Computed values

[r²SCAN+rVV10] glassy Al0.7Si0.14Hf0.09La0.07O1.256N0.239 (remark: a learned potential made the glass): vibrational entropy (300 K) = 1.74 k_B per atom, ZPVE = 88.9 meV/atom
[r²SCAN+rVV10] glassy Si89B11 (at.%, density 2.244 g/cm³) (remark: a learned potential made the glass): vibrational entropy (300 K) = 2.39 k_B per atom, ZPVE = 62.0 meV/atom
[r²SCAN+rVV10] glassy Ge17As10Te73 (remark: a learned potential made the glass): vibrational entropy (300 K) = 5.81 k_B per atom, ZPVE = 19.5 meV/atom
[r²SCAN+rVV10] glassy Si74C13N13 (at.%, density 2.398 g/cm³) (remark: a learned potential made the glass): vibrational entropy (300 K) = 1.95 k_B per atom, ZPVE = 76.9 meV/atom
[r²SCAN+rVV10] amorphous Si61Al30Ge9 oxide (remark: a learned potential made the glass): vibrational entropy (300 K) = 1.74 k_B per atom, ZPVE = 98.5 meV/atom
[r²SCAN+rVV10] glassy (Ta2O5)0.51(Al2O3)0.49 (remark: a learned potential made the glass): vibrational entropy (300 K) = 2.10 k_B per atom, ZPVE = 80.1 meV/atom
[r²SCAN+rVV10] an amorphous solid of 48.0% SiO2, 52.0% PbO by moles (remark: a learned potential made the glass): vibrational entropy (300 K) = 2.85 k_B per atom, ZPVE = 75.7 meV/atom
[r²SCAN] melt-quenched amorphous Ti43Zr30Si27 (remark: a learned potential made the glass): vibrational entropy (300 K) = 3.49 k_B per atom, ZPVE = 38.8 meV/atom
[r²SCAN+rVV10] glassy Si54B34C12 (at.%, density 2.315 g/cm³) (remark: a learned potential made the glass): vibrational entropy (300 K) = 1.83 k_B per atom, ZPVE = 82.6 meV/atom
[r²SCAN+rVV10] glassy (HfO2)0.901(La2O3)0.099 (remark: a learned potential made the glass): vibrational entropy (300 K) = 2.56 k_B per atom, ZPVE = 64.6 meV/atom
[r²SCAN] glassy Mo57Zn19N24 (remark: a learned potential made the glass): vibrational entropy (300 K) = 3.26 k_B per atom, ZPVE = 47.8 meV/atom
[r²SCAN+rVV10] glassy (SiO2)0.667(B2O3)0.3(Li2O)0.033 (remark: a learned potential made the glass; the cells have voids): vibrational entropy (300 K) = 1.66 k_B per atom, ZPVE = 115 meV/atom
[r²SCAN+rVV10] glassy Ge30Te34Se36 (remark: a learned potential made the glass): vibrational entropy (300 K) = 5.23 k_B per atom, ZPVE = 24.5 meV/atom
[r²SCAN+rVV10] glassy (SiO2)0.947(Y2O3)0.053 (remark: a learned potential made the glass; the cells have voids): vibrational entropy (300 K) = 1.78 k_B per atom, ZPVE = 101 meV/atom
[r²SCAN] melt-quenched amorphous Co57Fe28Zr7B8 (remark: a learned potential made the glass): vibrational entropy (300 K) = 3.48 k_B per atom, ZPVE = 39.7 meV/atom
[r²SCAN+rVV10] glassy (HfO2)0.824(Ta2O5)0.176 (remark: a learned potential made the glass): vibrational entropy (300 K) = 2.45 k_B per atom, ZPVE = 68.8 meV/atom
[r²SCAN+rVV10] glassy (HfO2)0.726(Ta2O5)0.274 (remark: a learned potential made the glass): vibrational entropy (300 K) = 2.45 k_B per atom, ZPVE = 69.7 meV/atom
[r²SCAN] amorphous Co73Ta12Si9P6 (remark: a learned potential made the glass; some cells are partly ordered): vibrational entropy (300 K) = 3.54 k_B per atom, ZPVE = 38.5 meV/atom
[r²SCAN+rVV10] amorphous La60Ti25Zr10Ta5 oxide (remark: a learned potential made the glass): vibrational entropy (300 K) = 2.75 k_B per atom, ZPVE = 59.6 meV/atom
[r²SCAN+rVV10] glassy (Al2O3)0.383(BaO)0.355(SiO2)0.227(B2O3)0.035 (remark: a learned potential made the glass): vibrational entropy (300 K) = 2.15 k_B per atom, ZPVE = 85.3 meV/atom
[r²SCAN+rVV10] amorphous Ta69Zr31 oxide (remark: a learned potential made the glass): vibrational entropy (300 K) = 2.39 k_B per atom, ZPVE = 71.0 meV/atom
[r²SCAN+rVV10] amorphous Ge25Se75 (remark: a learned potential made the glass): vibrational entropy (300 K) = 4.87 k_B per atom, ZPVE = 28.1 meV/atom
[r²SCAN+rVV10] glassy ZrO0.898N0.735 (remark: a learned potential made the glass): vibrational entropy (300 K) = 2.27 k_B per atom, ZPVE = 68.2 meV/atom
[r²SCAN+rVV10] amorphous Ta45Te55 oxide (remark: a learned potential made the glass): vibrational entropy (300 K) = 2.67 k_B per atom, ZPVE = 66.8 meV/atom
[r²SCAN+rVV10] glassy Ge28Se53S19 (remark: a learned potential made the glass): vibrational entropy (300 K) = 4.50 k_B per atom, ZPVE = 32.5 meV/atom
[r²SCAN] amorphous Mo67Si33 (remark: a learned potential made the glass; some cells are partly ordered): vibrational entropy (300 K) = 3.37 k_B per atom, ZPVE = 41.4 meV/atom
[r²SCAN+rVV10] glassy Ga26Ge20Se54 (remark: a learned potential made the glass): vibrational entropy (300 K) = 4.65 k_B per atom, ZPVE = 27.4 meV/atom
[r²SCAN+rVV10] glassy (In2O3)0.624(WO3)0.291(Al2O3)0.085 (remark: a learned potential made the glass): vibrational entropy (300 K) = 2.57 k_B per atom, ZPVE = 66.5 meV/atom
[r²SCAN+rVV10] glassy (Al2O3)0.419(SiO2)0.529(Y2O3)0.051 (remark: a learned potential made the glass): vibrational entropy (300 K) = 1.71 k_B per atom, ZPVE = 94.4 meV/atom
[r²SCAN+rVV10] glassy Ge7Sb35Se58 (remark: a learned potential made the glass): vibrational entropy (300 K) = 5.35 k_B per atom, ZPVE = 22.7 meV/atom
[r²SCAN+rVV10] glassy (In2O3)0.467(Ga2O3)0.2(ZnO)0.333 (remark: a learned potential made the glass): vibrational entropy (300 K) = 2.67 k_B per atom, ZPVE = 62.0 meV/atom
[r²SCAN+rVV10] glassy Ga9Se82S9 (remark: a learned potential made the glass): vibrational entropy (300 K) = 5.09 k_B per atom, ZPVE = 26.6 meV/atom